In$_{3}$Al$_{2}$As$_{2}$Sb$_{3}$ (Cm, monoclinic), cadmium on the aluminum site ($\mathrm{Cd_{Al}}$) (site 2 of 2), sublattice concentration 1/6 / PBEsol+D3(BJ) (remark: doubtful: it includes the strain energy of another functional's geometry) / substitutional energy: 0.23 eV
Ca$_{2}$Pd$_{6}$Sb (C2/m, monoclinic), lithium on the palladium site ($\mathrm{Li_{Pd}}$) (10-fold site), sublattice concentration 1/24 / MACE-MPA-0 (machine-learned potential) / substitutional energy: -0.17 eV